First-principles data

tetragonal VNbF₆ [I4/mmm] was studied in BLYP, where its unit cell volume equals 270.1 Å³, its number of atoms in the cell equals 16 and its volume per atom equals 16.88 Å³. Within HSE, triclinic CaB₂ZrS₃O₃ [P1] is found to have a unit cell volume (10 atoms) of 154.3 Å³ and a volume per atom of 15.43 Å³. Within r²SCAN, Na5Bi2H [Immm] is found to have a unit cell volume of 441.6 Å³, a number of formula units Z of 2 and a volume per atom of 27.60 Å³. monoclinic Pb₂Ta₂O₇ (lead pyrotantalate) [C2] was studied in r²SCAN, where its unit cell volume (Z = 6) equals 910.8 Å³. Within PET-OMAD-S (machine-learned potential), orthorhombic Zn₃AgIr₂ [Cmmm] is found to have a unit cell volume of 165.8 Å³, a number of formula units Z of 2 and a volume per atom of 13.81 Å³. BiAsO3 [P212121] was studied in r²SCAN, where its unit cell volume equals 306.2 Å³, its number of formula units Z equals 4 and its volume per atom equals 15.31 Å³. Within r²SCAN, orthorhombic Zn₅CoZr₆ [Immm] is found to have a unit cell volume of 434.4 Å³, a number of formula units Z of 2 and a volume per atom of 18.10 Å³. orthorhombic Be₃Se₂S [Cmc2₁] was studied in HSE, where its unit cell volume (Z = 4) equals 386.4 Å³. tetragonal ordered PdNi₂Zn₀.₅Cd₂.₅ [I4/mmm] was studied in r²SCAN, where its unit cell volume equals 357.9 Å³ and its number of atoms in the cell equals 24. Within SCAN+rVV10, trigonal Sn₂PbSe₂Te [P3m1] is found to have a unit cell volume of 177.9 Å³ and a number of atoms in the cell of 6. Within r²SCAN, cubic perovskite BaRuO3 [Pm-3m] is found to have a unit cell volume (Z = 1) of 65.21 Å³. Within GGA-PBEsol, rutile niobium(IV) oxide is found to have a unit cell volume (Z = 2) of 69.50 Å³. Within r²SCAN, monoclinic BaCdAu₂C₆N₆ [C2/m] is found to have a unit cell volume of 665.6 Å³ and a number of atoms in the cell of 32. trigonal Mn₈NbHf₃ [P3m1] was studied in r²SCAN, where its unit cell volume equals 187.3 Å³ and its number of formula units Z equals 1. Janus SnSSe [P3m1] was studied in DFT-LDA, where its unit cell volume (Z = 1) equals 69.11 Å³. Within GGA-PBE, KLi2Bi [Fm-3m] is found to have a unit cell volume (Z = 4) of 402.4 Å³. Within r²SCAN, Rb3AuPb4 [Pmmn] is found to have a unit cell volume of 664.2 Å³ and a number of atoms in the cell of 16. VNi2Si2 [I4/mmm] was studied in GGA-PBEsol, where its unit cell volume (10 atoms) equals 121.3 Å³. rhombohedral ordered ScGa₀.₅Al₀.₅O₃ [R3] was studied in GGA-PBEsol, where its unit cell volume (hexagonal axes, 30 atoms) equals 306.1 Å³. Within GGA-PBE, orthorhombic Pt₂CoSi₆ [Immm] is found to have a unit cell volume (Z = 2) of 271.4 Å³. Within r²SCAN, monoclinic ordered Pd₂In₀.₅Ga₂.₅ [Cm] is found to have a unit cell volume (20 atoms) of 336.9 Å³. rhombohedral V₄Cr₁₁O₂₄ [R3] was studied in HSE, where its unit cell volume (hexagonal axes, 117 atoms) equals 1152 Å³. orthorhombic SnHgAg₂S₄ [Ama2] was studied in r²SCAN, where its unit cell volume (32 atoms) equals 792.6 Å³. Within DFT-LDA, tetragonal ordered Cs₀.₅K₀.₅HF₂ [I422] is found to have a unit cell volume of 236.0 Å³, a number of atoms in the cell of 16 and a volume per atom of 14.75 Å³.